crystal, symmetry, theory, result
Mn₃Ni, P4/mmm, DFT-r2SCAN, reflectance dip wavelength 620 nm; reflectance at the dip 41 %
Hf₂TiGeO₈, C222, G0W0+BSE, E_B of the lowest-lying direct exciton 0.988 eV; optical gap (lowest bright exciton) 4.451 eV; index of refraction n at a wavelength of 589 nm accounting for electron-hole attraction 2.128